Calculations on layered perovskite potassium tetrafluoronickelate(II) with PET-OMat-S (machine-learned potential) yield a unit-cell volume of 219.0 Å³, a number of atoms in the cell of 14 and a volume per atom of 15.65 Å³.

Calculations on cubic IrZnCuGa (space group F-43m) with PET-OMAD-S (machine-learned potential) yield a unit-cell volume of 211.8 Å³ and a number of formula units Z of 4.

With r²SCAN+rVV10, we obtain for rhombohedral Nb2Mn3Si (space group R-3m) a unit-cell volume (hexagonal axes, Z = 3) of 242.6 Å³.

Calculations on Sr2MnPd3Sn4 (space group P-4m2) with r2SCAN yield a unit-cell volume of 235.5 Å³, a number of atoms in the cell of 10 and a volume per atom of 23.55 Å³.

With r²SCAN+rVV10, we obtain for SrAgAs (space group P63/mmc) a unit-cell volume (6 atoms) of 146.7 Å³.

Calculations on post-perovskite NaIrO3 with r²SCAN+rVV10 yield a unit-cell volume of 219.4 Å³, a number of atoms in the cell of 20 and a volume per atom of 10.97 Å³.

With r2SCAN, we obtain for tetragonal LaMg4Al2 (space group P42/mnm) a unit-cell volume (Z = 2) of 332.1 Å³.

With PBE, we obtain for hexagonal MoAl5 (space group P6322) a unit-cell volume (12 atoms) of 185.7 Å³.

Calculations on 3R-WSe2 (space group R3m) with vdW-DF-cx yield a unit-cell volume (hexagonal axes) of 182.1 Å³ and a number of atoms in the cell of 9.

Calculations on B2 PdCu with MS2 yield a unit-cell volume (2 atoms) of 26.07 Å³.

With r²SCAN+rVV10, we obtain for cubic trisodium oxybromide (Na3OBr) (space group Pm-3m) a unit-cell volume of 91.80 Å³, a number of formula units Z of 1 and a volume per atom of 18.36 Å³.

Calculations on PbNiPuO6 (space group P-31c) with r²SCAN+U yield a unit-cell volume (Z = 2) of 238.1 Å³.

With r²SCAN+rVV10, we obtain for hexagonal SrHgSn (space group P63mc) a unit-cell volume of 171.1 Å³ and a number of atoms in the cell of 6.

With r²SCAN+rVV10, we obtain for monoclinic NbOBr2Cl (space group C2) a unit-cell volume (20 atoms) of 503.2 Å³.

Calculations on orthorhombic BaCdMgTe3 (space group Cmcm) with PBEsol yield a unit-cell volume of 748.5 Å³ and a number of atoms in the cell of 24.

With GFN1-xTB (tight binding), we obtain for orthorhombic ordered InP0.25As0.75 (space group Cmm2) a unit-cell volume (32 atoms) of 885.5 Å³ and a volume per atom of 27.67 Å³.